Simulation summary

When La10OSe14 (I41/acd) is calculated with r2SCAN+rVV10, the atomization energy per atom is 5.79 eV atom⁻¹.
We ran r2SCAN+rVV10 on zirconium trisulphide (ZrS3) (P21/m) and found that its atomization energy per atom is 5.24 eV atom⁻¹.
When A15 vanadium-gallium is calculated with r2SCAN, the atomization energy per atom is 4.46 eV atom⁻¹.
When Na3Li(SO4)2·6H2O (R3c) is calculated with r2SCAN, the atomization energy per atom is 3.91 eV atom⁻¹.